When CoIr2PdSi2 (P3m1, trigonal) (-3% isotropic strain within the (0001) plane) is calculated with HSE, the total magnetic moment per atom is 0.31 μ_B/atom.